Calculated properties

ZnC4N2H4I2 (space group P21/m) was studied in r2SCAN+rVV10, where its average Bader volume of Zn equals 13.9 Å³, its average Bader volume of C equals 9.8 Å³, its average Bader volume of N equals 13.6 Å³, its average Bader volume of H equals 6.3 Å³ and its average Bader volume of I equals 52.5 Å³. orthorhombic Sc4CBiSb (space group Cmcm) was studied in r²SCAN, where its average Bader volume of Sc equals 12.1 Å³, its average Bader volume of C equals 16.8 Å³, its average Bader volume of Bi equals 42.5 Å³ and its average Bader volume of Sb equals 42.1 Å³. Within r2SCAN+rVV10, monoclinic HfTeSe (space group C2/m) is found to have an average Bader volume of Hf of 13.9 Å³, an average Bader volume of Te of 39.2 Å³ and an average Bader volume of Se of 31.8 Å³. Within r²SCAN, CaPd2Al (space group P63/mmc) is found to have an average Bader volume of Ca of 13.8 Å³, an average Bader volume of Pd of 26.6 Å³ and an average Bader volume of Al of 10.9 Å³. Within r²SCAN, La2Mn2Si2N (space group C2/m) is found to have an average Bader volume of La of 21.5 Å³, an average Bader volume of Mn of 13.4 Å³, an average Bader volume of Si of 23.9 Å³ and an average Bader volume of N of 13.8 Å³. monoclinic AcNiF6 (space group C2/m) was studied in r2SCAN+U, where its average Bader volume of Ni equals 7.0 Å³, its average Bader volume of Ac equals 20.0 Å³ and its average Bader volume of F equals 12.3 Å³. Within r²SCAN, rhombohedral Na4InIr3S8 (space group R-3m) is found to have an average Bader volume of Na of 9.2 Å³, an average Bader volume of In of 14.9 Å³, an average Bader volume of Ir of 16.5 Å³ and an average Bader volume of S of 24.5 Å³. triclinic W2Mo13 (space group P-1) was studied in r²SCAN, where its average Bader volume of W equals 16.9 Å³ and its average Bader volume of Mo equals 15.5 Å³. tetragonal Sr2Ga5Ge3 (space group P-4m2) was studied in r²SCAN, where its average Bader volume of Sr equals 19.8 Å³, its average Bader volume of Ga equals 21.5 Å³ and its average Bader volume of Ge equals 23.4 Å³. Ir2Ge5 (space group C2/c) was studied in r²SCAN, where its average Bader volume of Ir equals 20.3 Å³ and its average Bader volume of Ge equals 15.5 Å³. Within r²SCAN, rhombohedral Sc2Pt3Al (space group R-3m) is found to have an average Bader volume of Sc of 11.1 Å³, an average Bader volume of Pt of 24.2 Å³ and an average Bader volume of Al of 6.4 Å³. tetragonal Ba3Nb2O7 (space group I4/mmm) was studied in r²SCAN, where its average Bader volume of Ba equals 22.8 Å³, its average Bader volume of Nb equals 9.9 Å³ and its average Bader volume of O equals 13.3 Å³. Within r²SCAN, cubic Sr3Ni4Sb4 (space group I-43m) is found to have an average Bader volume of Sr of 19.7 Å³, an average Bader volume of Ni of 15.5 Å³ and an average Bader volume of Sb of 32.2 Å³. orthorhombic Sr2ScGaO5 (space group Cmc21) was studied in r²SCAN, where its average Bader volume of Sr equals 16.0 Å³, its average Bader volume of Sc equals 8.6 Å³, its average Bader volume of Ga equals 8.6 Å³ and its average Bader volume of O equals 14.7 Å³. orthorhombic La2PtGa3 (space group Pmm2) was studied in r²SCAN, where its average Bader volume of La equals 23.0 Å³, its average Bader volume of Pt equals 28.2 Å³ and its average Bader volume of Ga equals 22.3 Å³. Within r²SCAN, tetragonal Ti2MoRh9 (space group P4/mmm) is found to have an average Bader volume of Ti of 8.9 Å³, an average Bader volume of Mo of 12.3 Å³ and an average Bader volume of Rh of 15.3 Å³. Within r2SCAN+rVV10, monoclinic antimony trisulfide (Sb2S3) (space group P21/c) is found to have an average Bader volume of Sb of 23.0 Å³ and an average Bader volume of S of 28.1 Å³. orthorhombic BaIrAl4 (space group Pmma) was studied in r²SCAN, where its average Bader volume of Ba equals 28.0 Å³, its average Bader volume of Ir equals 42.1 Å³ and its average Bader volume of Al equals 14.9 Å³. Within r²SCAN, tetragonal Y5Rh4Pt (space group P4/mmm) is found to have an average Bader volume of Y of 14.5 Å³, an average Bader volume of Rh of 25.6 Å³ and an average Bader volume of Pt of 27.1 Å³. Within r²SCAN, MgIn12Sn3 (space group P4/mmm) is found to have an average Bader volume of Mg of 8.9 Å³, an average Bader volume of In of 26.8 Å³ and an average Bader volume of Sn of 28.7 Å³. Within r2SCAN+U, ScV2O4 (space group I41/amd) is found to have an average Bader volume of Sc of 9.9 Å³, an average Bader volume of V of 8.6 Å³ and an average Bader volume of O of 13.1 Å³. Within r²SCAN, orthorhombic KBa4(BO3)3 (space group Ama2) is found to have an average Bader volume of K of 20.5 Å³, an average Bader volume of Ba of 23.0 Å³, an average Bader volume of B of 1.8 Å³ and an average Bader volume of O of 16.6 Å³. Ti6CuGa5 (space group Cmmm) was studied in r²SCAN, where its average Bader volume of Ti equals 11.8 Å³, its average Bader volume of Cu equals 16.8 Å³ and its average Bader volume of Ga equals 19.1 Å³. Within r²SCAN, orthorhombic Gd3Mg2Au3Al (space group Amm2) is found to have an average Bader volume of Gd of 19.2 Å³, an average Bader volume of Mg of 7.9 Å³, an average Bader volume of Au of 37.8 Å³ and an average Bader volume of Al of 15.6 Å³. monoclinic Sr2MgIn3 (space group Cm) was studied in r²SCAN, where its average Bader volume of Sr equals 22.2 Å³, its average Bader volume of Mg equals 11.8 Å³ and its average Bader volume of In equals 41.5 Å³. Within r²SCAN, monoclinic Ti8CuSb2 (space group C2/m) is found to have an average Bader volume of Ti of 14.3 Å³, an average Bader volume of Cu of 19.2 Å³ and an average Bader volume of Sb of 28.1 Å³. tetragonal La2CoCuN (space group P4/mmm) was studied in r²SCAN, where its average Bader volume of La equals 22.4 Å³, its average Bader volume of Co equals 17.3 Å³, its average Bader volume of Cu equals 24.8 Å³ and its average Bader volume of N equals 12.0 Å³. trigonal RbTlSnCl6 (space group P-31c) was studied in r2SCAN+rVV10, where its average Bader volume of Rb equals 29.8 Å³, its average Bader volume of Tl equals 33.5 Å³, its average Bader volume of Sn equals 12.5 Å³ and its average Bader volume of Cl equals 33.2 Å³. Within r²SCAN, rhombohedral Ta2V3Ge (space group R-3m) is found to have an average Bader volume of Ta of 17.7 Å³, an average Bader volume of V of 12.2 Å³ and an average Bader volume of Ge of 17.6 Å³. Within r2SCAN+rVV10, hexagonal La9Sb16Br3 (space group P63/m) is found to have an average Bader volume of La of 23.0 Å³, an average Bader volume of Sb of 34.1 Å³ and an average Bader volume of Br of 32.9 Å³. Within r2SCAN+rVV10, orthorhombic C6H4CuNO2 (space group Fdd2) is found to have an average Bader volume of N of 12.0 Å³, an average Bader volume of H of 6.3 Å³, an average Bader volume of Cu of 16.6 Å³, an average Bader volume of C of 9.3 Å³ and an average Bader volume of O of 16.5 Å³. Within r²SCAN, orthorhombic Pd3AgB (space group Amm2) is found to have an average Bader volume of Pd of 16.2 Å³, an average Bader volume of Ag of 16.2 Å³ and an average Bader volume of B of 6.0 Å³.